Simulation summary

Within LDA, Ag2ZnPbS4 (space group I-4) is found to have a calculated band gap of 0.00 eV. SrAgGa3 (space group I-4m2) was studied in r2SCAN, where its imaginary part of the interband dielectric function at 3 eV equals 13 and its imaginary part of the interband dielectric function at 5 eV equals 5.2. Within r2SCAN, the Ga2Rh3Sc (0001) surface (space group P-3m1, no. 164) (Rh-terminated, with Ga beneath) is found to have a workfunction of 4.63 eV. Within r2SCAN, Fe2Zr13 (space group P-1, no. 2) is found to have a single-crystal elastic constant C24 of -1.9 GPa, a single-crystal elastic constant C25 of 3.6 GPa, a single-crystal elastic constant C26 of 2.8 GPa, a single-crystal elastic constant C34 of 2.3 GPa, a single-crystal elastic constant C35 of -1.4 GPa and a single-crystal elastic constant C36 of 3.9 GPa. 2H-AgInO2 (space group P63/mmc) was studied in r2SCAN, where its electron polaron coupling constant α equals 0.657, its polaron binding energy E_pol (electron) equals 42 meV, its polaron mass for electrons equals 0.36 m0 and its average LO phonon energy equals 64 meV. Fr2I6LiPu (space group Fm-3m, no. 225) was studied in HSE06, where its calculated band gap equals 2.92 eV. Al3As3Ga3PSb2 (space group Cm, no. 8) was studied in LDA, where its formation energy referenced to the R3m phases of GaAlPAs and GaAlSbAs equals -0.834 meV per atom. RuMo2Se4 (space group P-1) was studied in HSE06 + SOC, where its Seebeck coefficient S (undoped, DOS scattering, 600 K) equals 390 uV/K and its Seebeck coefficient S (undoped, DOS scattering, 900 K) equals 293 uV/K.